Calculated properties

| compound | symmetry | theory | remark | total spin moment [μB per formula unit] |
|---|---|---|---|---|
| Cs2NiCoO4 | P-1 | r2SCAN+U | - | 0.00 |
| CsLiGa2S2Cl4 | P3_1 | DFT-HSE06 | - | 0.00 |
| BaGdLuO4 | Cmcm | DFT-r2SCAN | - | 0.00 |
| PtCdIn | P4/nmm | DFT-PBE | - | 0.00 |
| Sr3IrCrO6 | R-3c | PBE+U | - | 0.00 |
| LaY4N5 | C2/m | DFT-r2SCAN | - | 0.00 |
| zinc-blende GeC | F-43m | DFT-r2SCAN | - | 0.00 |
| ErMn2Si2 | I4/mmm | DFT-HSE06 | other calculations of this phase find no net moment | 10.39 |